vdW-DF-cx gives MoSeTe (space group P-3m1) a volume of the conventional unit cell of 137.6 Å³ and a number of formula units Z of 2.
WC predicts that zirconium cobalt germanide (ZrCo6Ge6) (space group P6/mmm) has a volume of the conventional unit cell (13 atoms) of 168.5 Å³ and a volume per atom of 12.96 Å³.
EAM (force field) gives L12 TiPd3 (space group Pm-3m) a volume of the conventional unit cell of 62.91 Å³ and a number of atoms in the cell of 4.
DFT-PBEsol predicts that the W-V compound WV2 (space group Fd-3m) has a volume of the conventional unit cell (Z = 8) of 331.6 Å³ and a volume per atom of 13.82 Å³.
r2SCAN+rVV10 gives CsTa4Ni20Cu4Te4 (space group P4/mmm) a volume of the conventional unit cell (Z = 1) of 519.4 Å³.
DFT-PBEsol predicts that magnesium cadmium zinc oxide (MgCd2ZnO4) (space group Cm) has a volume of the conventional unit cell (16 atoms) of 223.6 Å³.
DFT-HSE06 gives calcium aluminum phosphide (CaAl2P2) (space group R-3m) a volume of the conventional unit cell (hexagonal axes, 15 atoms) of 319.8 Å³.
rSCAN gives rubidium tantalum niobium oxide (Rb2TaNbO6) (space group Fm-3m) a volume of the conventional unit cell of 531.7 Å³ and a number of formula units Z of 4.
PET-OMat-S (machine-learned potential) gives La5AgZn4 (space group P4/mmm) a volume of the conventional unit cell (10 atoms) of 268.8 Å³.
DFT-r2SCAN predicts that lanthanum manganese germanide (LaMn3Ge2) (space group P63/mmc) (remark: doubtful) has a volume of the conventional unit cell of 228.6 Å³ and a number of atoms in the cell of 12.
CHGNet 0.3.0 (machine-learned potential) gives magnesium cadmium copper oxide (MgCd2CuO4) (space group R3m) a volume of the conventional unit cell (hexagonal axes) of 348.8 Å³ and a number of formula units Z of 3.
DFT-r2SCAN gives titanium tungsten silicide (TiW2Si6) (space group C222) a volume of the conventional unit cell of 243.2 Å³, a number of atoms in the cell of 18 and a volume per atom of 13.51 Å³.